rhombohedral TaO [R-3m]
functional: PBEsol
cell volume V (hexagonal axes): 64.93 Å³
number of formula units Z: 3

Ba3NiO4 [I4/mmm]
functional: r2SCAN+U
volume of the conventional unit cell (32 atoms): 614.7 Å³

tetragonal MgTiZn [P4/nmm]
functional: LDA
unit cell volume (6 atoms): 99.67 Å³

monoclinic Pb<sub>4</sub>GeSe<sub>3</sub>Te<sub>2</sub> [Cm]
functional: PET-OMAD-S (machine-learned potential)
unit cell volume: 582.5 Å³
number of atoms in the cell: 20

hR24-WB<sub>3</sub> [R-3m]
functional: TM
volume of the conventional unit cell (hexagonal axes, Z = 6): 218.0 Å³

LuSiO2N [C2/c]
functional: r2SCAN
volume of the unit cell: 751.8 Å³
number of atoms in the cell: 60

TiV2Si6 [C222]
functional: LDA
conventional cell volume (Z = 2): 228.1 Å³

ZrSnO4 [Cmmm]
functional: r2SCAN
unit cell volume (Z = 2): 150.7 Å³

Rb4CdP2 [R-3m]
functional: r2SCAN
unit cell volume (hexagonal axes): 852.9 Å³
number of atoms in the cell: 21
volume per atom: 40.61 Å³

orthorhombic La<sub>4</sub>Cd<sub>2</sub>Zn<sub>2</sub>SbP<sub>3</sub>O<sub>4</sub> [Fmm2]
functional: PBEsol
volume of the conventional unit cell: 1228 Å³
number of formula units Z: 4
volume per atom: 19.18 Å³

tetragonal CrMoO<sub>6</sub> [P4mm]
functional: PBE
volume of the conventional unit cell: 118.2 Å³
number of formula units Z: 1

monoclinic HfSn<sub>2</sub>N<sub>4</sub> [P2<sub>1</sub>/m]
functional: PBEsol
unit-cell volume (Z = 2): 229.7 Å³

tetragonal ordered Ti<sub>0.5</sub>Zr<sub>0.5</sub>SnP [P4mm]
functional: PBEsol
cell volume V (6 atoms): 115.9 Å³

trigonal ordered Mg<sub>2.5</sub>Cd<sub>0.5</sub>As<sub>2</sub> [P3m1]
functional: r2SCAN+rVV10
volume of the conventional unit cell: 212.4 Å³
number of atoms in the cell: 10

orthorhombic ScHf<sub>2</sub>V [Pmm2]
functional: PBE
cell volume V (4 atoms): 82.75 Å³

tetragonal ordered In<sub>0.6</sub>Ga<sub>0.4</sub>N [I-4m2]
functional: GFN1-xTB (tight binding)
volume of the unit cell: 305.9 Å³
number of atoms in the cell: 20

Ba3Ag3AuIn2 [Cm]
functional: PBEsol
conventional cell volume: 515.7 Å³
number of atoms in the cell: 18

trigonal In<sub>2</sub>Ga<sub>3</sub>AlN<sub>6</sub> [P3m1]
functional: GFN1-xTB (tight binding)
unit-cell volume (Z = 1): 170.0 Å³

tetragonal Pb(BF<sub>4</sub>)<sub>2</sub> [P-4]
functional: r2SCAN+rVV10
unit cell volume: 140.0 Å³
number of formula units Z: 1
volume per atom: 12.73 Å³

Ta2AuAl [P4/mmm]
functional: OFR2
unit cell volume: 66.30 Å³
number of atoms in the cell: 4
volume per atom: 16.57 Å³

tetragonal MnFeCo<sub>2</sub>Pt<sub>2</sub>Ni<sub>2</sub> [P4/mmm]
functional: PBE
volume of the unit cell (16 atoms): 201.3 Å³
volume per atom: 12.58 Å³

orthorhombic ordered Si<sub>0.5</sub>Sn<sub>0.5</sub> [I2<sub>1</sub>2<sub>1</sub>2<sub>1</sub>]
functional: PBEsol
cell volume V (16 atoms): 426.1 Å³
volume per atom: 26.63 Å³

CaF2 [Fm-3m]
functional: SevenNet-l3i5 (machine-learned potential)
unit-cell volume: 167.4 Å³
number of formula units Z: 4

tetragonal CoPt<sub>6</sub>In [P4/mmm]
functional: OFR2
remark: not the ground state
unit-cell volume (Z = 1): 120.9 Å³
volume per atom: 15.11 Å³